Simulation summary

With r2SCAN + SOC, we obtain for ordered Mg0.6Hg0.4Se [No. 119] (remark: The undoped crystal's own electrons and holes change the coefficient by 10 μV/K or more up to 10¹⁸ per cm³ at 900 K, and the second set's often at heavier doping and lower temperature too. Those values hang on the gap, and on giving electrons and holes the same relaxation time. r2SCAN usually makes a gap too narrow. HSE06 gives these bands a gap of 1.35 eV) an intrinsic Seebeck coefficient at 600 K of -562 uV/K and an intrinsic Seebeck coefficient at 900 K of -356 uV/K.

With r2SCAN with HSE06 band edges, we obtain for antisite aluminum on the copper sublattice in AlCuGeS4 [No. 82] a number of unpaired spins in charge state +2 of 0.00, a number of unpaired spins in charge state +1 of 1, a number of unpaired spins in charge state 0 of 0.00, a number of unpaired spins in charge state -1 of 1 and a number of unpaired spins in charge state -2 of 0.00.

Calculations on Al2Au2Cu3 [No. 12] with r2SCAN yield a Bader partial charge averaged over Cu sites of -0.05 e, a Bader partial charge averaged over Au sites of -1.67 e and a Bader partial charge averaged over Al sites of 1.74 e.

With r2SCAN, we obtain for V2NiRh [I4/mmm] a λ_dip (reflectance) of 470 nm and a dip reflectance of 61 %.

Calculations on BeSr2Si2O7 [No. 113] with G0W0@r2SCAN yield a computed difference between the direct and fundamental G0W0 band gaps without excitonic effects of 0.22 eV.

Calculations on a random alloy of WS1.256O0.744 [No. 160] with HSE06 yield a computed E_g (with SOC) of 1.71 eV, a smallest direct gap among the calculated k-points of 2.72 eV and a computed bandgap bowing coefficient b of -0.50 eV.

With r2SCAN and HSE06, we obtain for dicesium nickel ferrocyanide (Cs2NiFe(CN)6) [No. 225] a band center of the strongest IR absorption of 2131 cm-1, an intensity of the strongest IR band of 3647 km/mol, a summed IR intensity ΣI_IR of 4723 km/mol and a highest infrared-active longitudinal optical mode frequency of 2149 cm-1.

Calculations on Zr6C5 [No. 12] with r2SCAN yield a mean interband ε″ (800–2500 nm) of 18.

With SevenNet-l3i5 (machine-learned potential), we obtain for a (100)-oriented surface of In4GeS3 [No. 59] (8.3 Å film) an E_surf of 0.10 J/m^2.

With r2SCAN, we obtain for Li4SbS4 [Cmcm] a magnetization M of 0.00 μB/atom.

With r2SCAN and r2SCAN+rVV10, we obtain for niobium oxydibromide (NbOBr2) [No. 5] (remark: signs depend on the cell's orientation) a Pockels coefficient r63 of 0.45 pm/V and a Pockels coefficient r61 of -0.36 pm/V.

With r2SCAN, we obtain for the 193Ir Mössbauer spectrum of IrCo2Zr6 [No. 71] an average isomer shift relative to Ir metal of 1.66 mm/s.

Calculations on Zn4Au6Ag [No. 121] with r2SCAN yield a d_NN(Au–Zn) of 2.55 angstrom and a d_NN(Ag–Au) of 2.67 angstrom.

Calculations on Np3NaK4O12 [No. 229] with r2SCAN shifted to the HSE06 gap yield a direct absorption edge (α = 10 μm⁻¹) of 4.53 eV, an α_dir(589 nm) of 0.00 per μm and a theoretical maximum power conversion efficiency of a 0.5 μm thick solar cell from direct absorption of 0.3 %.

With r2SCAN, we obtain for CsRb2GdF6 [C2/m] a valence-band effective DOS at 300 K of 1.8e+21 cm^-3, a valence-band separation E_v1 − E_v2 within the VBM spin channel of 0.01 eV and an energy spacing ΔE between the α- and β-spin valence-band tops of 0.76 eV.

Calculations on Eu2Ba3Si2N6 [No. 15] with r2SCAN yield an energy separation between the spin-up and spin-down valence band maxima of 1.78 eV and an energy of the other spin channel's band edge above the conduction band minimum of 0.03 eV.

Calculations on Ba2Al7Ge [P-4m2] with PBEsol yield a lowest optical-branch frequency at the BZ center (negative for an imaginary mode) of 51.64 cm-1, a phonon-limited basal-plane resistivity at 300 K of 17.39 μΩ cm, a c-axis ρ_e-ph at 300 K of 162.2 μΩ cm, a λ of 0.374 and a 300 K electron mean free path of 9.447 nm.

Calculations on NiSe5SF2 [No. 1] with rev-vdW-DF2 yield a cell volume per atom of 21.0 Å³/atom.

Calculations on V5Pd [P4/mmm] (+1.6% biaxial strain in the (001) plane, other dimensions held) with r2SCAN yield a DOS near E_F (about ±0.2 eV) of 1.053 states/eV per atom, a total energy per atom referenced to zero strain of 9.096 meV per atom and an average in-plane stress (tensile positive) of 6.706 GPa.

Calculations on PtRu5 [No. 38] with r2SCAN yield an imaginary part of the interband dielectric function at 0.5 eV of 184, an imaginary part of the interband dielectric function at 0.75 eV of 117, an imaginary part of the interband dielectric function at 1 eV of 66, an imaginary part of the interband dielectric function at 1.25 eV of 57, an imaginary part of the interband dielectric function at 1.5 eV of 53 and an imaginary part of the interband dielectric function at 2 eV of 49.

Calculations on a (100)-oriented surface of Ni6RhW [No. 139] (3.6 Å film) with LDA (remark: doubtful) yield a work function of 5.05 eV.

Calculations on Au2Ce3Sb3 [No. 194] with r2SCAN+rVV10 yield a Ce 5d PDOS at E_F (states/eV/Ce atom) of 0.061, a Ce 4f PDOS at E_F (states/eV/Ce atom) of 0.66, an Au 5d PDOS at E_F (states/eV/Au atom) of 0.012, a Sb 5s PDOS at E_F (states/eV/Sb atom) of 0.003 and a Sb 5p PDOS at E_F (states/eV/Sb atom) of 0.017.

With r2SCAN, we obtain for PuCsO4 [No. 14] a valence-band effective DOS at 300 K of 5.1e+20 cm^-3, a valence-band separation E_v1 − E_v2 within the VBM spin channel of 0.00 eV and an energy spacing ΔE between the α- and β-spin valence-band tops of 0.01 eV.

Calculations on SnB2ZrO6 [R-3] with MACE-MPA-0 (machine-learned potential) (remark: without LO-TO splitting) yield a highest optical phonon frequency at Γ of 1163 cm-1.